Calculated properties

Task: estimate the r2SCAN result for amorphous Ta46Ti44Ni10 (remark: a learned potential made the glass; some cells are partly ordered).
Answer: dens. 10.7 g/cm³

Measurements on BiOCl (P4/nmm) find a density of 7.5 g/cm³ (bismoclite).
Q: What does r²SCAN+rVV10 give for tetragonal BiOCl?
A: The mass per unit volume is 7.76 g/cm³, the formation energy with respect to competing phases is -119 meV atom⁻¹ and the cohesive energy is 3.74 eV per atom.

Measurements on In2O (phase not stated) find a density of 6.99 g/cm³.
Q: What does HSE06 give for In2O (space group Fd-3m)?
A: The mass per unit volume is 2.265 g/cm³, the average nearest-neighbor distance is 2.445 angstrom, the lattice constant a is 11.29 angstrom and the mean In-site bond distance (CN = 2) is 2.445 angstrom.

Q: What does r2SCAN give for VSb (space group P6/mmm)?
A: The mass per unit volume is 7.400 g/cm³, the average nearest-neighbor distance is 2.737 angstrom, the lattice constant a is 5.486 angstrom, the lattice parameter c is 4.461 angstrom and the average distance from Sb to its 6 nearest neighbors is 2.738 angstrom.

Task: estimate the r²SCAN+rVV10 result for amorphous La64Hf30Zr6 oxide (remark: a learned potential made the glass).
Answer: dens. 7.13 g/cm³

Task: estimate the r2SCAN result for LaSc3InN5 (space group P3).
Answer: mass per unit volume 5.51 g/cm³, formation energy with respect to competing phases 114 meV atom⁻¹, cohesive energy 5.76 eV per atom and density of states at the Fermi energy 0.04 per eV per atom

Q: What does r2SCAN give for Cr2Lu2C3 (space group C2/m)?
A: The mass per unit volume is 9.15 g/cm³.

Task: estimate the r2SCAN result for Cs2RuBr2Cl4 (space group I4/mmm).
Answer: mass per unit volume 3.878 g/cm³, average nearest-neighbor distance 2.678 angstrom, lattice constant a 7.486 angstrom, lattice parameter c 10.21 angstrom, average distance between each Br atom and its closest neighbour 2.505 angstrom and average distance between each Cl atom and its closest neighbour 2.341 angstrom